| Formula | Space group | Method | Result |
|---|---|---|---|
| monoclinic C₁₀H₂₂N₂O₄Zn | C2/c, no. 15 | r2SCAN+rVV10 | Vzz(N) -8.36 ×10²¹ V/m²; asymmetry parameter η of the N EFG tensor 0.02; magnitude of e²qQ/h at the N site 4.13 MHz; position of the highest-frequency peak in the nitrogen NQR spectrum 3.12 MHz; Vzz(Zn) -4.25 ×10²¹ V/m²; asymmetry parameter η of the Zn EFG tensor 0.75 |
| rhombohedral SbSe₃Si | R-3, no. 148 | r2SCAN+rVV10 | Vzz(Se) 16.4 ×10²¹ V/m²; asymmetry parameter η of the Se EFG tensor 0.34 |
| tetragonal FeRh₄VZn₂ | P4/mmm, no. 123 | DFT (r2SCAN) | Vzz(V) 0.66 ×10²¹ V/m²; asymmetry parameter η of the V EFG tensor 0.00; magnitude of e²qQ/h at the V site 0.831 MHz; position of the highest-frequency peak in the vanadium NQR spectrum 0.178 MHz; Vzz(Fe) -0.04 ×10²¹ V/m²; asymmetry parameter η of the Fe EFG tensor 0.00 |
| rhombohedral AlAu₄Ga₂La | R-3m, no. 166 | DFT (r2SCAN) | Vzz(Ga) 6.79 ×10²¹ V/m²; asymmetry parameter η of the Ga EFG tensor 0.00; magnitude of e²qQ/h at the Ga site 28.1 MHz; position of the highest-frequency peak in the gallium NQR spectrum 14.0 MHz; Vzz(Al) 0.45 ×10²¹ V/m²; asymmetry parameter η of the Al EFG tensor 0.00 |
| cubic Ir₄LaSr | F-43m, no. 216 | DFT (r2SCAN) | Vzz(Sr) 0.00 ×10²¹ V/m²; Vzz(La) 0.00 ×10²¹ V/m² |
| tetragonal FrKN₄ | I4₁/amd, no. 141 | DFT (r2SCAN) | Vzz(N) -5.62 ×10²¹ V/m²; asymmetry parameter η of the N EFG tensor 0.28; magnitude of e²qQ/h at the N site 2.78 MHz; position of the highest-frequency peak in the nitrogen NQR spectrum 2.28 MHz |
| NaPuMo2O8 | I-4 | r2SCAN+U | Vzz(Na) -0.32 ×10²¹ V/m²; asymmetry parameter η of the Na EFG tensor 0.06; magnitude of e²qQ/h at the Na site 0.796 MHz; position of the highest-frequency peak in the sodium NQR spectrum 0.398 MHz |
| monoclinic AgHfPd | C2/m, no. 12 | DFT (r2SCAN) | Vzz(Hf) 2.31 ×10²¹ V/m²; asymmetry parameter η of the Hf EFG tensor 0.61; magnitude of e²qQ/h at the Hf site 188 MHz; position of the highest-frequency peak in the hafnium NQR spectrum 38.8 MHz; Vzz(Pd) -6.78 ×10²¹ V/m²; asymmetry parameter η of the Pd EFG tensor 0.12 |
| orthorhombic GeMnY | Pnma, no. 62 | DFT (r2SCAN) | Vzz(Ge) 5.60 ×10²¹ V/m²; asymmetry parameter η of the Ge EFG tensor 0.26; magnitude of e²qQ/h at the Ge site 26.6 MHz; position of the highest-frequency peak in the germanium NQR spectrum 4.40 MHz |
| tetragonal AgBa₂In | P4/mmm, no. 123 | DFT (r2SCAN) | Vzz(In) 6.84 ×10²¹ V/m²; asymmetry parameter η of the In EFG tensor 0.00; magnitude of e²qQ/h at the In site 128 MHz; position of the highest-frequency peak in the indium NQR spectrum 21.3 MHz |
| Ba3BAsS7 | Pnma | r2SCAN+rVV10 | Vzz(B) 2.47 ×10²¹ V/m²; asymmetry parameter η of the B EFG tensor 0.14; magnitude of e²qQ/h at the B site 2.42 MHz; position of the highest-frequency peak in the boron NQR spectrum 1.21 MHz; Vzz(As) 1.01 ×10²¹ V/m²; asymmetry parameter η of the As EFG tensor 0.90 |
| tetragonal O₆TiZr₂ | P4₂/mnm, no. 136 | DFT (r2SCAN) | Vzz(Zr) 6.63 ×10²¹ V/m²; asymmetry parameter η of the Zr EFG tensor 0.73; magnitude of e²qQ/h at the Zr site 28.2 MHz; position of the highest-frequency peak in the zirconium NQR spectrum 7.81 MHz; Vzz(Ti) -2.22 ×10²¹ V/m²; asymmetry parameter η of the Ti EFG tensor 0.10 |